Calculated properties

titanium diantimonide (I4/mcm); r2SCAN+SOC (remark: The undoped crystal's own electrons and holes change the coefficient by 10 μV/K or more up to 10²¹ per cm³ at 300 K, up to 10²¹ at 600 K and up to 10²¹ at 900 K, and the second set's often at heavier doping and lower temperature too. Those values, of which some even have their sign reversed, hang on the overlap, and on giving electrons and holes the same relaxation time. HSE06 gives these bands no gap); ratio of a-axis electrical conductivity to relaxation time at 300 K without doping: 46 ×10¹⁸ per Ω m s; ratio of a-axis electrical conductivity to relaxation time at 600 K without doping: 51 ×10¹⁸ per Ω m s; ratio of a-axis electrical conductivity to relaxation time at 900 K without doping: 59 ×10¹⁸ per Ω m s; intrinsic electrical conductivity in the c direction divided by the relaxation time at 300 K: 53 ×10¹⁸ per Ω m s; intrinsic electrical conductivity in the c direction divided by the relaxation time at 600 K: 55 ×10¹⁸ per Ω m s; intrinsic electrical conductivity in the c direction divided by the relaxation time at 900 K: 68 ×10¹⁸ per Ω m s
ordered InTe0.5Se0.5 (P-6m2); HSE06+SOC; ratio of a-axis electrical conductivity to relaxation time at 300 K without doping: 6.6e-06 ×10¹⁸ per Ω m s; ratio of a-axis electrical conductivity to relaxation time at 600 K without doping: 0.0058 ×10¹⁸ per Ω m s; ratio of a-axis electrical conductivity to relaxation time at 900 K without doping: 0.072 ×10¹⁸ per Ω m s; intrinsic electrical conductivity in the c direction divided by the relaxation time at 300 K: 1.7e-05 ×10¹⁸ per Ω m s; intrinsic electrical conductivity in the c direction divided by the relaxation time at 600 K: 0.013 ×10¹⁸ per Ω m s; intrinsic electrical conductivity in the c direction divided by the relaxation time at 900 K: 0.14 ×10¹⁸ per Ω m s
CdZnTe2 (Cm); HSE06+SOC; σ/τ in the direction of maximum conductivity at zero doping and T = 900 K: 0.00021 ×10¹⁸ per Ω m s; undoped electrical conductivity over relaxation time along the second principal axis at 900 K: 0.00020 ×10¹⁸ per Ω m s; undoped electrical conductivity over relaxation time along the third principal axis at 900 K: 0.00018 ×10¹⁸ per Ω m s
BeZnSn2As4 (I-42m); HSE06+SOC; relaxation-time-normalized electrical conductivity of the undoped crystal at 600 K: 0.0023 ×10¹⁸ per Ω m s; relaxation-time-normalized electrical conductivity of the undoped crystal at 900 K: 0.054 ×10¹⁸ per Ω m s
Ba3LaIrO6 (R-3c); r2SCAN+SOC (remark: The holes are so heavy that they may hop rather than move in bands, which the calculation assumes); ratio of a-axis electrical conductivity to relaxation time at 900 K without doping: 0.00013 ×10¹⁸ per Ω m s; intrinsic electrical conductivity in the c direction divided by the relaxation time at 900 K: 0.00074 ×10¹⁸ per Ω m s
Ba2GaSbO (P2_1/m); HSE06+SOC; σ/τ in the direction of maximum conductivity at zero doping and T = 300 K: 0.00019 ×10¹⁸ per Ω m s; σ/τ in the direction of maximum conductivity at zero doping and T = 600 K: 0.068 ×10¹⁸ per Ω m s; σ/τ in the direction of maximum conductivity at zero doping and T = 900 K: 0.61 ×10¹⁸ per Ω m s; undoped electrical conductivity over relaxation time along the second principal axis at 300 K: 0.00010 ×10¹⁸ per Ω m s; undoped electrical conductivity over relaxation time along the second principal axis at 600 K: 0.037 ×10¹⁸ per Ω m s; undoped electrical conductivity over relaxation time along the second principal axis at 900 K: 0.32 ×10¹⁸ per Ω m s
ScSb3Te6 (R-3m); HSE06+SOC; relaxation-time-normalized electrical conductivity of the undoped crystal at 600 K: 0.0021 ×10¹⁸ per Ω m s; relaxation-time-normalized electrical conductivity of the undoped crystal at 900 K: 0.064 ×10¹⁸ per Ω m s
SnGe3S4 (Pm); r2SCAN+SOC (remark: The undoped crystal's own electrons and holes change the coefficient by 10 μV/K or more up to 10¹⁸ per cm³ at 900 K, and the second set's often at heavier doping and lower temperature too. Those values hang on the gap, and on giving electrons and holes the same relaxation time. r2SCAN usually makes a gap too narrow. HSE06 gives these bands a gap of 1.45 eV); σ/τ in the direction of maximum conductivity at zero doping and T = 600 K: 9.2e-05 ×10¹⁸ per Ω m s; σ/τ in the direction of maximum conductivity at zero doping and T = 900 K: 0.0093 ×10¹⁸ per Ω m s; undoped electrical conductivity over relaxation time along the second principal axis at 600 K: 6.6e-05 ×10¹⁸ per Ω m s; undoped electrical conductivity over relaxation time along the second principal axis at 900 K: 0.0067 ×10¹⁸ per Ω m s; undoped electrical conductivity over relaxation time along the third principal axis at 600 K: 5.9e-05 ×10¹⁸ per Ω m s; undoped electrical conductivity over relaxation time along the third principal axis at 900 K: 0.0058 ×10¹⁸ per Ω m s